Crystal  Space group  Functional  ΔHf [eV atom⁻¹]  measured
LaNi₅Ge₃  Cmcm, No. 63  r²SCAN  -0.52  -
Mg₂ScZn  F-43m, No. 216  MS2  -0.11  -
W4S7Se  Cm  rVV10  -0.84  -
NbV₃C₂As₂  P3m1, No. 156  r²SCAN  -0.63  -
Y₂FeCrO₆  P2₁/c, No. 14  r²SCAN  -3.01  -
Zr₄TiHfN₆  P3m1, No. 156  SevenNet-0 (machine-learned potential)  -1.72  -
α-NiS  -  r²SCAN  -0.49  formation enthalpy -92.8 kJ/mol, or -0.481 eV/atom (NiAs type, 298 K)
Ba2CdSb2  Cmc21  PBEsol  -0.89  -